Calculated properties

| Formula | Space group | Case | Theory | Surface electron affinity (EA) [eV] |
|---|---|---|---|---|
| V2TiBaO8 (10-12) surface | P-3m1, #164 | top layer O, then O, from the bulk band edges | r2SCAN meta-GGA | 4.99 |
| LuBiO3 | C2/c | (11-1) surface, ending in O over BiO, from the bulk band edges | r2SCAN meta-GGA | 3.70 |